First-principles data

formula & symmetry & case & theory & phonon frequency below which 50% of the heat is carried for a grain size of 100 nm [1/cm] & phonon frequency below which 90% of the heat is carried for a grain size of 100 nm [1/cm] \\
\hline
AgAlGeSe4 & I-4 & temp. 300 K & r2SCAN+rVV10 & 33 & 93 \\
SrAl2TeO6 & C2/c & temp. 300 K & DFT (r2SCAN) & 72 & 276 \\
norbergite-type Fe3BO6 & - & temp. 300 K & r2SCAN+U & 97 & 236 \\
ThNCl & P4/nmm & temp. 600 K & DFT (r2SCAN) & 125 & 467 \\